First-principles data

Formula, Space group, Method, Remark, Result
Ir₈GeSi₇, "Cm, No. 8", MACE-MPA-0 (machine-learned potential), -, volume of the conventional unit cell 467.7 Å³; number of formula units Z 2
MgIn₃Te₄, "Pm3̄m, No. 221", r²SCAN+rVV10, -, volume of the conventional unit cell 231.0 Å³; number of atoms in the cell 8; volume per atom 28.88 Å³
LaCo₂Sb₂, "Fmmm, No. 69", hybrid DFT (HSE06), doubtful: it relaxed to a cell whose proportions differ from the given one's by over 8%, volume of the conventional unit cell (20 atoms) 452.6 Å³
rock-salt PbSe, Fm-3m, DFT (LDA), -, volume of the conventional unit cell (Z = 4) 219.0 Å³; volume per atom 27.38 Å³
NbW₃S₃Se₅, "P3m1, No. 156", GFN1-xTB (tight binding), -, volume of the conventional unit cell (12 atoms) 213.7 Å³
PrPt4B, P6/mmm, r²SCAN+rVV10, -, volume of the conventional unit cell 196.9 Å³; number of atoms in the cell 12
HfMo4Sb4, I4/m, DFT (r2SCAN), -, volume of the conventional unit cell 365.0 Å³; number of formula units Z 2
BSb, F-43m, r²SCAN+D3(BJ), -, volume of the conventional unit cell 141.9 Å³; number of atoms in the cell 8